Computed values

Zn3Au12Cr [P4/mmm]; r2SCAN; total magnetic moment per atom 0.28 Bohr magnetons per atom
Al3Si2 [R-3m]; r2SCAN; D_calc 3.05 g/cm³; decomposition energy (negative if stable) 260 meV atom⁻¹; atomization energy per atom 3.77 eV per atom; total density of states (TDOS) at EF 0.35 per eV per atom
La4AuGa [P21/m]; r2SCAN; total magnetic moment per atom 0.11 Bohr magnetons per atom
Ir2TaHf [Pm]; PBEsol; D(E) averaged from about 0.2 eV below to about 0.2 eV above EF 0.596 states/eV per atom; ⟨vF⟩ 3.950 10⁵ m/s; polycrystalline shear modulus in the Voigt-Reuss-Hill approximation 52.38 GPa; Young's modulus (Voigt–Reuss–Hill average) 145.8 GPa; directionally averaged bare plasma frequency 4.286 eV; mean ρ0 × λ over crystal directions 13.14 10⁻¹⁶ Ω m²
Sn3Sr9O2 [P-3m1], (10-10) surface, terminated by a half layer of Sr, with SrSnO, 2 Sr and SrSn beneath, from the bulk band edges; HSE06; CBM depth below vacuum 2.00 eV
Au3Mg5Ba [Cmcm]; r2SCAN; C_abs/V of a small sphere in water (400–700 nm) 23 μm²/μm³; C_abs/V of a small sphere in water (700–1350 nm) 4.3 μm²/μm³
theta-Al2O3 [C2/m], carbon substitutional on oxygen (CO), site 4i at 0.5 0 0.76; DD-RSH-CAM (remark: further charges may be stable); (0/-1) acceptor level above the valence band 5.39 eV; (0/-1) acceptor level below the conduction band 3.30 eV; (-1/-2) double acceptor level above the valence band 7.47 eV; (-1/-2) double acceptor level below the conduction band 1.23 eV
In4AuPt2 [R-3m]; r2SCAN; density of states at the Fermi energy including spin-orbit interaction 0.38 per eV per atom
InZn8Mg3 [P3m1]; r2SCAN; real part of the relative permittivity at 633 nm -35; imaginary part of the dielectric constant at a wavelength of 633 nm 34
Cd2HgO3 [R-3m], vacancy on the oxygen sublattice (VO), site 3b at 0 0 0.5, in equilibrium with the phases into which the crystal would decompose; r2SCAN with HSE06 band edges (remark: further charges may be stable); formation energy (charge +2, Fermi level at VBM) -1.02 eV; formation energy (charge +1, Fermi level at VBM) 0.22 eV; formation energy (charge 0, Fermi level at VBM) 1.51 eV
BiGaO3 [P21/c]; r2SCAN; Pugh's ratio B/G 1.75; longitudinal elastic wave velocity (vl) 3.55 km s⁻¹; S-wave velocity VS 2.02 km s⁻¹; mean acoustic wave velocity 2.24 km s⁻¹; Debye temperature θD 275 K; minimum lattice thermal conductivity 0.72 W m-1 K-1
BiYbK [P4/nmm]; r2SCAN+rVV10; energy above the ground-state hull 3 meV atom⁻¹; atomization energy per atom 2.69 eV per atom; D_calc 5.96 g/cm³; spin-orbit-corrected formation energy per atom -0.751 eV per atom
Zn9Cu2Sr [I4_1/amd]; r2SCAN; Im ε_inter at ħω = 0.5 eV 114; Im ε_inter at ħω = 0.75 eV 58; Im ε_inter at ħω = 1 eV 41; Im ε_inter at ħω = 1.25 eV 36; Im ε_inter at ħω = 1.5 eV 37; Im ε_inter at ħω = 2 eV 28
orthorhombic NiGe [Pnma], -2% uniaxial strain along [001]; r2SCAN; maximum first-shell bond length around nickel 2.785 angstrom; avg. transverse strain εT 0.627 %
MoNbTa2 [P4/mmm]; r2SCAN; CIELAB lightness L* 77; a* (CIELAB colour) 4; CIELAB b* 0.00; CIE 1976 a,b chroma 4
NbHfTe4 [C2/m]; r2SCAN+rVV10; ρ × λ (worst axis) 85.0 ×10⁻¹⁶ Ω m²; degree of spin polarization of the current 2 %
AlGaN2 [I-42d]; r2SCAN; electron Fröhlich parameter αe 0.579; polaron binding energy for electrons 58 meV; polaron mass for electrons 0.29 m₀; hole Fröhlich coupling constant 1.53; hole polaron binding energy 154 meV
GaP(110) on SiC(110) [F-43m]; r2SCAN+rVV10 with HSE06 band edges; VBO (GaP relative to SiC) 0.784 eV; CBO (GaP relative to SiC) 0.773 eV
amorphous Ta2O5 on InAlAs2; r2SCAN with hybrid band edges (remark: a learned potential made the glass; this method failed its lab check); electron tunneling barrier 0.984 eV; hole tunneling barrier 3.334 eV
Al4Pt3NiSr2 [P-4m2]; r2SCAN; magnitude of CQ(Ni) 10.2 MHz; highest zero-field quadrupole resonance frequency of the Ni nuclei 5.09 MHz
KCs2SbBr6 [Fm-3m]; r2SCAN+rVV10; B0 17 GPa
Y4C2SBrCl [P6_3mc]; diffusion Monte Carlo on cohesion (with LDA's fixed nodes, against r2SCAN); cohesive energy correction ΔE_coh from diffusion quantum Monte Carlo 0.21 eV per atom
HgCd2MgSTe3 [Pm]; r2SCAN+rVV10; harmonic mean of the directional hole effective masses 0.199 m₀
Pt7ScLa2P3 [I-4m2]; r2SCAN; computed band gap 0.00 eV
I-42d AgAlSe2(110) on R-3m RbHoO2(10-11); r2SCAN+rVV10; ideal work of separation 1.39 J/m^2; shortest nearest-neighbor distance across the interface 1.73 angstrom; interface dipole barrier 3.32 eV
AlAu4Mg3Sr2 [P-4m2]; r2SCAN; Drude plasma energy ħΩ_p 4.37 eV; root-mean-square Fermi velocity 6.34 ×10⁵ m/s; ρ0λ product 17.3 ×10⁻¹⁶ Ω m²; minimum plasma energy ħω_p 3.42 eV; maximum plasma frequency 4.77 eV; resistivity scaling figure of merit ρλ for the best axis 14.6 ×10⁻¹⁶ Ω m²
anorthite (Al2CaSi2O8) [P-1]; HSE06; high-frequency dielectric constant ε∞ 2.47; refractive index 1.57; optical anisotropy Δn 0.015; below-bandgap Fresnel reflectance 0.049; electronic polarizability αe 13.1 Å³ per formula unit [measured: refractive index 1.583 (anorthite, at 589 nm), size of the birefringence 0.013 (anorthite, single crystal, at 589 nm)]
Pt8Sc [I4/mmm]; r2SCAN; electronic DOS at the Fermi energy 1.04 per eV per atom
FeNa2GeCl6 [P1]; HSE06; largest magnitude of the magnetisation integrated over one Fe-centred atomic sphere 3.60 μB
Nb2Ta [Cmmm], neutral tantalum on the niobium site (TaNb) (next to 4 Nb and 4 Ta), 24-atom cell; r2SCAN; mean outward relaxation of the nearest neighbours around the defect 0.009 angstrom; largest displacement of a host atom 0.023 angstrom
Zn6ZrY2 [P6/mmm]; r2SCAN; total magnetic moment per atom 0.08 Bohr magnetons per atom
C10H8CdCl2N2 [Pban]; r2SCAN+rVV10; Vzz(N) -7.12 ×10²¹ V/m²; N quadrupolar asymmetry parameter ηQ 0.23; magnitude of CQ(N) 3.52 MHz; highest zero-field quadrupole resonance frequency of the N nuclei 2.85 MHz; Vzz(Cd) -7.74 ×10²¹ V/m²; Cd quadrupolar asymmetry parameter ηQ 0.02